First-principles data

Ag2GaBS4 in I-4, Mg on Ga's site, in the growth that favours it most by r2SCAN with HSE06 band edges -> energy of formation for net charge 0 with the electron chemical potential at the VBM 1.14 eV, energy of formation for net charge -1 with the electron chemical potential at the VBM 1.28 eV
monoclinic Cd2Si2As3P in C2, T = 600 K by r2SCAN -> frequency at 50% cumulative lattice thermal conductivity for 100 nm grains 42 cm^-1, frequency at 90% cumulative lattice thermal conductivity for 100 nm grains 140 cm^-1
Mg6PdIn3 in P21/m by r2SCAN -> formation energy from the elements -0.23 eV/atom
monoclinic Ga2BaGe2O8 in P2_1/c, T = 600 K by r2SCAN -> 50% quantile of the κL-weighted phonon frequency distribution 34 cm^-1, 90% quantile of the κL-weighted phonon frequency distribution 138 cm^-1
triclinic Sm(NH2SO3)3·2H2O in P-1 by r2SCAN+rVV10 -> samarium 5d occupation number per atom 1.1, DOS-weighted average of E − E_VBM over occupied Sm 5d states -4.19 eV, nitrogen 2p occupation number per atom 4.2, DOS-weighted average of E − E_VBM over occupied N 2p states -4.16 eV, hydrogen 1s occupation number per atom 0.4, DOS-weighted average of E − E_VBM over occupied H 1s states -6.52 eV
Zn3SeS2 in Cc, interstitial H by HSE06 -> (-/+) defect level above the top of the valence band 1.96 eV, (-/+) defect level below the bottom of the conduction band 1.03 eV
Ag2Al2Se3S in C2 by r2SCAN -> ⟨q_Bader⟩(Ag) 0.38 e, ⟨q_Bader⟩(Al) 2.26 e, ⟨q_Bader⟩(Se) -1.30 e, ⟨q_Bader⟩(S) -1.39 e
I-42d CuAlTe2(001) on F-43m CdS(100), fit 2 by HSE06 (remark: not checked against measurements) -> VBO (CuAlTe2 relative to CdS) 1.77 eV, CBO (CuAlTe2 relative to CdS) 1.77 eV
CuScSe2 in Pnma by r2SCAN -> magnitude of e²qQ/h at the Sc site 2.09 MHz, highest NQR transition frequency for Sc 0.437 MHz
monoclinic NaCs2AsS4 in C2/m by r2SCAN -> r²SCAN bandgap excluding SOC 2.34 eV
monoclinic BiSrSe3 in C2/m by r2SCAN+rVV10 -> Se–Se nearest-neighbor distance 2.44 angstrom, minimum bismuth–selenium bond distance d_min 2.67 angstrom, minimum strontium–selenium bond distance d_min 3.08 angstrom
cubic CoAl2O4(110) covered by cubic SrF2(110) by r2SCAN+rVV10 with HSE06 band edges -> VBO (SrF2 relative to CoAl2O4) -3.34 eV, CBO (SrF2 relative to CoAl2O4) 0.643 eV